- Sc2InN3 in P-3m1: PBEsol volume of the unit cell 69.92 Å³, number of formula units Z 1
- HgICl in Cmc21: r2SCAN+rVV10 volume of the unit cell (Z = 4) 404.3 Å³
- EuBr2·6H2O in P321: r2SCAN+rVV10 volume of the unit cell (Z = 1) 232.7 Å³
- AlGa3Se2S2 in Pm: rVV10 volume of the unit cell 193.1 Å³, number of atoms in the cell 8